Calculated properties

P2TeSe2 (No. 12)
functional: r2SCAN+rVV10
volume of the conventional unit cell (Z = 4): 491.4 Å³

perovskite-type SmRh3B
functional: r2SCAN
unit cell volume (Z = 1): 74.30 Å³
volume per atom: 14.86 Å³